crystal  symmetry  method  remark  result
ScRh4Al3  R-3m  r2SCAN meta-GGA  -  cell volume V (hexagonal axes) 335.8 Å³; number of formula units Z 3
orthorhombic Ag3Pd  Pnnm  DFT (PBE)  -  unit cell volume (8 atoms) 136.9 Å³
rhombohedral Ga4C3  R-3m  r2SCAN meta-GGA  -  volume of the conventional unit cell (hexagonal axes) 258.9 Å³; number of formula units Z 3
SiS2  P21/c  r²SCAN+D4  -  cell volume V (Z = 24) 1709 Å³
orthorhombic Ti2SrCaO6  Pmm2  DFT (PBEsol)  -  conventional cell volume 117.2 Å³; number of formula units Z 1
cubic Cd2Ni6B  Fm-3m  DFT (PBEsol)  -  unit-cell volume 418.7 Å³; number of atoms in the cell 36; volume per atom 11.63 Å³
trigonal Al2InAs2Sb  P3m1  DFT-LDA  -  cell volume (6 atoms) 154.5 Å³
triclinic TiZnBi2O6  P1  r²SCAN+D4  -  unit cell volume (Z = 1) 150.9 Å³
trigonal Cu4NaS4  P-3m1  r2SCAN meta-GGA  -  cell volume (Z = 1) 150.3 Å³
CoSeO4·H2O  C2/c  r²SCAN+U  -  unit cell volume 384.8 Å³; number of formula units Z 4
rhombohedral GaS  R-3m  DFT-LDA  -  volume of the conventional unit cell (hexagonal axes, 12 atoms) 249.9 Å³
SnSi6C  Cm  DFT (PBEsol)  -  conventional cell volume (16 atoms) 292.6 Å³
tetragonal ordered Si0.5Sn0.5  I-4m2  GFN1-xTB (tight binding)  -  volume of the unit cell 75.63 Å³; number of atoms in the cell 4
hexagonal MgLi5  P-62m  SevenNet-0 (machine-learned potential)  -  volume of the conventional unit cell 119.6 Å³; number of atoms in the cell 6
tetragonal ZnIr2Zr  P4/mmm  MACE-MPA-0 (machine-learned potential)  -  volume of the conventional unit cell (Z = 1) 62.99 Å³
MgPd2Cu  Fm-3m  DFT (PBEsol)  -  volume of the unit cell 224.2 Å³; number of atoms in the cell 16
cubic Cu4CoNb  F-43m  MS1  doubtful: a missing or small moment may come from starting with too little spin, or none  unit cell volume 290.2 Å³; number of formula units Z 4
orthorhombic Sn3Rh2NiScLa2  Amm2  r2SCAN meta-GGA  -  volume of the conventional unit cell 384.3 Å³; number of formula units Z 2; volume per atom 21.35 Å³
monoclinic AuGe2S2  C2/m  r²SCAN+rVV10  -  unit cell volume 420.6 Å³; number of atoms in the cell 20; volume per atom 21.03 Å³
Mo3Ru3Co  R3m  DFT (PBEsol)  -  unit cell volume (hexagonal axes) 290.4 Å³; number of atoms in the cell 21; volume per atom 13.83 Å³
KSbS2  C2/c  r²SCAN+rVV10  -  volume of the unit cell 458.4 Å³; number of formula units Z 4; volume per atom 28.65 Å³
orthorhombic Li2Na2Cs4Te3Se  Fmm2  PET-OMat-S+D3(BJ) (machine-learned potential)  -  unit-cell volume 1688 Å³; number of formula units Z 4
triclinic IrRh3Bi4SrBa7O20  P1  r²SCAN+rVV10  -  cell volume V (36 atoms) 572.0 Å³; volume per atom 15.89 Å³
monoclinic CdAg2SiSe3Te  Cm  r2SCAN meta-GGA  -  unit cell volume (Z = 2) 432.9 Å³; volume per atom 27.06 Å³